PET-MAD-S 1.6 (machine-learned potential) predicts that Zr7AlN2 [Fm-3m] has a volume of the conventional unit cell of 732.4 Å³, a number of formula units Z of 4 and a volume per atom of 18.31 Å³.
r2SCANh predicts that hessite (Ag2Te) has a volume of the conventional unit cell (12 atoms) of 277.2 Å³.